crystal & symmetry & case & theory & remark & result \\
\hline
rhombohedral RhTe$_{6}$I$_{3}$ & R-3c & H at an interstitial site, in the growth that favours it most & r2SCAN+rVV10 with HSE06 band edges & - & ΔH$_{f}$ (E$_{F}$ = E$_{VBM}$ + E$_{g}$/2) 1.53 eV \\
hexagonal Ti$_{4}$C$_{2}$GeSn & P-6m2 & - & SevenNet-l3i5 (machine-learned potential) & - & lowest zone-center optical phonon frequency (negative if imaginary) 66.36 cm^-1 \\
monoclinic InGa$_{3}$Te$_{2}$Se$_{2}$ & Cm & atomically thin sheet, 1 layer & SevenNet-l3i5+D3(BJ) (machine-learned potential) & - & energy of cleavage 0.3 J/m² \\
PbCeV2O8 & I-4m2 & - & DFT (r2SCAN) & - & distance to the convex hull 0.0 meV per atom; atomization energy per atom 5.91 eV per atom; crystallographic density D$_{x}$ 5.48 g/cm3; formation energy with SOC -2.639 eV per atom \\
tetragonal VPd$_{3}$Au$_{12}$ intermetallic & P4/mmm & - & DFT (r2SCAN) & - & magnetic moment 0.0 μB per atom \\
YCoGa3 & Pm-3m & - & DFT (r2SCAN) & - & reflectivity for light of wavelength 450 nm 58 %; reflectivity for light of wavelength 550 nm 57 %; reflectivity for light of wavelength 633 nm 55 %; reflectivity for light of wavelength 650 nm 55 % \\
AgZn3GaS5 & P1 & holes & HSE06+SOC & - & Seebeck coefficient α for a doping density of 1e+18/cm³ at 600 K 678 μV/K; Seebeck coefficient α for a doping density of 1e+19/cm³ at 600 K 481 μV/K; Seebeck coefficient α for a doping density of 1e+20/cm³ at 600 K 288 μV/K; Seebeck coefficient α for a doping density of 1e+21/cm³ at 600 K 119 μV/K \\
monoclinic sodium cerium samarium sulfide Na$_{3}$CeSm$_{2}$S$_{6}$ & C2/m & - & DFT (r2SCAN) & - & average volume per atom 24 A^3/atom \\
InMnVBr6 & P312 & - & hybrid DFT (HSE06) & - & magnetic moment 0.8 μB per atom \\
orthorhombic copper iron selenide Cu$_{3}$FeSe$_{4}$ & Pmn2$_{1}$ & - & DFT (r2SCAN) & - & shear modulus G 17.3 GPa; tensile modulus 48.1 GPa; Poisson coefficient 0.39; crystallographic density D$_{x}$ 5.66 g/cm3; bulk modulus 70.2 GPa; elastic anisotropy index Aᵁ 0.37 \\
orthorhombic Ta$_{2}$Cr$_{2}$CoNi intermetallic & Amm2 & - & DFT (r2SCAN) & - & average volume per atom 13 A^3/atom \\
cubic actinium manganese chromium oxide AcMn$_{3}$Cr$_{4}$O$_{12}$ & Im-3 & - & r2SCAN+U & - & Cr quadrupolar coupling magnitude 0.454 MHz; Cr NQR frequency ν$_{NQR}$ (highest line) 0.227 MHz; principal EFG component V$_{zz}$ at the Ac site 0.00 ×10²¹ V/m²; principal EFG component V$_{zz}$ at the O site -6.07 ×10²¹ V/m²; (V$_{xx}$ − V$_{yy}$)/V$_{zz}$ at the O site 0.11; O quadrupolar coupling magnitude 3.76 MHz \\
Ba5Ge2Bi & Fmmm & As substituting for Ge, 1 in 8 & hybrid DFT (HSE06) & - & density of states within about 0.4 eV of the Fermi energy 0.312 states/eV per atom \\
LiAgGe2Cl6 & Pa-3 & (100) surface & DFT (r2SCAN) & - & surface ionization potential (IP) 7.6 eV \\
K2NdP2S7 & P21/c & - & r2SCAN+rVV10 & - & electron m* (∥ b) 0.63 mₑ; effective electron mass along a* 1.6 mₑ; electron effective mass along c 6.7 mₑ \\
rhombohedral calcium tungsten oxide Ca$_{3}$WO$_{6}$ & R-3 & substitutional La impurity at the Ca site & r2SCAN with HSE06 band edges & further charges may be stable & zero-phonon transition energy for hole capture by the q = 0 defect 3.75 eV; relaxation energy for hole capture in charge state 0 0.91 eV; average phonon energy for hole capture in charge state 0 81 meV; lower-bound estimate of the Huang–Rhys parameter S for hole trapping in charge state 0 11.3; classical barrier for nonradiative hole capture in charge state 0 2.23 eV; peak photon energy emitted if hole capture by the 0 charge state is radiative 2.84 eV \\
rhombohedral Y$_{8}$Ge$_{3}$AsS$_{4}$ & R-3m & - & DFT (r2SCAN) & - & 4d orbital population per Y atom (occupied states) 2.0; 4s orbital population per Ge atom (occupied states) 1.3; barycentre of the filled part of the Ge 4s band referenced to the Fermi energy -8.16 eV; 4p orbital population per Ge atom (occupied states) 3.2; barycentre of the filled part of the Ge 4p band referenced to the Fermi energy -1.67 eV; 4s orbital population per As atom (occupied states) 1.5 \\
Ta$_{0.067}$Si$_{0.933}$C & F-43m & random mixed crystal & DFT (r2SCAN) & - & average volume per atom 11 A^3/atom \\
tetragonal SrMgAu$_{5}$ intermetallic & I-4m2 & - & DFT (r2SCAN) & - & Drude plasma frequency 4.80 eV; RMS Fermi velocity 7.39 ×10⁵ m/s; figure of merit ρ$_{0λ}$ 16.7 ×10⁻¹⁶ Ω m²; minimum plasma energy ħω_p 4.42 eV; maximum plasma energy ħω_p 4.99 eV; ρλ product along the best axis 16.2 ×10⁻¹⁶ Ω m² \\
orthorhombic magnesium nickel phosphide MgNi$_{2}$P & Pnma & - & DFT (r2SCAN) & - & principal EFG component V$_{zz}$ at the Mg site -0.64 ×10²¹ V/m²; (V$_{xx}$ − V$_{yy}$)/V$_{zz}$ at the Mg site 0.99; Mg quadrupolar coupling magnitude 3.07 MHz; Mg NQR frequency ν$_{NQR}$ (highest line) 0.812 MHz; principal EFG component V$_{zz}$ at the Ni site -2.55 ×10²¹ V/m²; (V$_{xx}$ − V$_{yy}$)/V$_{zz}$ at the Ni site 0.43 \\
monoclinic actinium zinc iron oxide Ac$_{2}$ZnFeO$_{6}$ & C2/m & - & r2SCAN+U & - & principal EFG component V$_{zz}$ at the Ac site -6.86 ×10²¹ V/m²; (V$_{xx}$ − V$_{yy}$)/V$_{zz}$ at the Ac site 0.94 \\
triclinic C$_{8}$H$_{13}$BaCoNO$_{10}$ & P-1 & - & r2SCAN+U+rVV10 & - & 5p orbital population per Ba atom (occupied states) 6.0; Ba 5p-band center vs. VBM (occupied states) -11.07 eV; 3d orbital population per Co atom (occupied states) 7.2; Co 3d-band center vs. VBM (occupied states) -2.34 eV; 2p orbital population per C atom (occupied states) 2.4; C 2p-band center vs. VBM (occupied states) -5.96 eV \\
rutile SnO$_{2}$ & P4$_{2}$/mnm & F–N complex (F$_{O}$–N$_{O}$) & DFT (r2SCAN) & - & metastable (4+/3+) charge transition level above the VBM -0.42 eV \\
orthorhombic CaNH & Pnma & - & DFT (r2SCAN) & - & average volume per atom 12 A^3/atom \\
triclinic CuWO4 & P-1 & - & DFT (r2SCAN) & - & RMS atomic displacement (O, a axis, 298 K) 0.083 Å; rms vibrational amplitude of O in the b direction at 298 K 0.081 Å; rms displacement of O along c at 298 K 0.090 Å \\
monoclinic Ge$_{3}$SeS$_{2}$ & P2$_{1}$/m & (10-2)-oriented surface, Ge termination above GeS, from the bulk band edges & r2SCAN+rVV10 & - & surface ionization potential (IP) 4.5 eV \\
TlLu7Ge4O20 & P-1 & (110) surface & DFT (r2SCAN) & - & E$_{surf}$ 1.0 J/m² \\
orthorhombic hafnium titanium carbide HfTi$_{2}$C & Cmmm & - & DFT (r2SCAN) & - & root mean square Fermi velocity 3.46 10⁵ m/s \\
Y4PtSe3 & I4/mmm & - & optB86b-vdW & - & crystallographic density D$_{x}$ 6.87 g/cm3; energy above the convex hull of competing phases 38 meV per atom; DOS at E$_{F}$ 0.96 per eV per atom \\
tetragonal LiCu$_{2}$AsS$_{4}$ & I-42m & - & DFT (r2SCAN) & - & average volume per atom 19 A^3/atom \\
tetragonal strontium platinum nickel silicide Sr$_{2}$Pt$_{4}$NiSi$_{3}$ & P-4m2 & - & OFR2 & - & density of states within about 0.4 eV of the Fermi energy 0.673 states/eV per atom \\
cubic TmNi₄In & F4̄3m, #216 & - & DFT (r2SCAN) & - & formation enthalpy -0.4 eV per atom \\